formula, space group, functional, result
Ru4NiAl3Ge2, C2/m, HSE, volume of the unit cell (20 atoms) 257.8 Å³
YCI, C2/m, r2SCAN+rVV10, volume of the unit cell (12 atoms) 294.6 Å³
Cs2TaI2Br4, I4/mmm, r2SCAN+rVV10, volume of the unit cell 665.6 Å³; number of formula units Z 2; volume per atom 36.98 Å³
ordered Ta0.5Nb0.5P, Pc, MACE-MPA-0 (machine-learned potential), volume of the unit cell (8 atoms) 124.0 Å³
B2 LaMg, Pm-3m, BLYP, volume of the unit cell 65.10 Å³; number of formula units Z 1
CrBO3, R-3c, r2SCANh, "volume of the unit cell (hexagonal axes, 30 atoms) 257.7 Å³"
ordered Hf0.5Ti0.5Ag, Cmm2, GGA-PBEsol, volume of the unit cell 141.0 Å³; number of atoms in the cell 8
face-centered cubic Nb, -, GGA-PBEsol, volume of the unit cell (4 atoms) 72.23 Å³; volume per atom 18.06 Å³